DFT results

intermetallic Y₆Ru₅Zn (space group Cmmm) / r²SCAN / average atomic basin volume of yttrium from Bader analysis: 14.7 Å³ / average atomic basin volume of ruthenium from Bader analysis: 25.8 Å³ / average atomic basin volume of zinc from Bader analysis: 21.5 Å³
thallium rhodium neptunium sulfide Tl₃Rh₃NpS₈ (space group R-3m) / r²SCAN / saturation magnetisation μ_0M_s: 0.10 T
Tl2Zn3S4 (space group Ibam) / r²SCAN / ΔH_f: -0.7 eV/atom
BaAl2Si2 (space group Cmcm) / r²SCAN / superconducting energy gap: 0.061 meV / spread in the pairing gap Δ: 200 % / λ_L: 110 nm / SC coherence length (ξ): 1300 nm / renormalized Sommerfeld coefficient γ_0(1 + λ_ep): 2.8 mJ/(K² mol of formula units) / sum of the spin-up and spin-down DOS at the Fermi energy: 0.16 per eV per atom
intermetallic RePd₃ (space group P-6m2) / r2SCAN+rVV10 / incompressibility: 238 GPa
intermetallic Sr₂Mg (space group P4/mmm) / r²SCAN / bulk resistivity times mean free path along the axis where the product is largest: 22.4 ×10⁻¹⁶ Ω m²
RuAgO4 (space group I-4) / GGA-PBEsol / lowest ω_opt(Γ) (< 0 if imaginary): 72.52 cm-1
lanthanum samarium nitride La₃SmN₄ (space group P2/c) / r2SCAN shifted to the HSE06 gap (remark: 4f levels left out) / theoretical optical absorption onset relative to E_g: 0.06 eV / energy at which direct absorption first reaches 10 per micrometre: 1.04 eV / optical absorption coefficient for vertical transitions at a wavelength of 589 nm: 19 per μm / photovoltaic efficiency limit of a 0.5 μm film from direct optical transitions: 25.6 %
Zn0.938Pt0.062O (space group P63mc), random alloy / HSE (remark: The cell didn't keep the structure that is given, since its atoms moved up to 1.2 Å from their sites, so its values are those of a distorted form) / theoretical bandgap: 1.5 eV
rubidium sodium calcium chloride Rb₂NaCaCl₅ (space group Cmcm) / r2SCAN+rVV10 / NN Na–Cl separation: 2.63 Å / NN Ca–Cl separation: 2.72 Å / NN Rb–Cl separation: 3.20 Å
yttrium palladium selenide Y₄PdSe₃ (space group Cmmm) / r²SCAN / theoretical bandgap: 0.0 eV
Zr₂TiNiIr₂Al₃ (space group Amm2) / r²SCAN / partial DOS of Zr 4d states at E_F per eV and Zr atom: 0.36 / partial DOS of Ti 3d states at E_F per eV and Ti atom: 0.41 / partial DOS of Ni 3d states at E_F per eV and Ni atom: 0.26 / partial DOS of Ir 5d states at E_F per eV and Ir atom: 0.25 / partial DOS of Al 3p states at E_F per eV and Al atom: 0.24